DFT results

## Ba₃In₂Sn₉ [Immm]
DFT (r2SCAN) results
unit cell volume (Z = 2): 894.3 Å³

## CuAl3As2Se2 [P-4m2]
PET-OMat-S (machine-learned potential) results
unit cell volume: 182.7 Å³
number of formula units Z: 1

## PbHgS2 [R-3m]
MACE-MPA-0 (machine-learned potential) results
unit cell volume (hexagonal axes): 287.2 Å³
number of formula units Z: 3

## Lu₃ZrN₄ [Pm-3m]
DFT (PBEsol) results
unit cell volume (Z = 1): 100.5 Å³
volume per atom: 12.56 Å³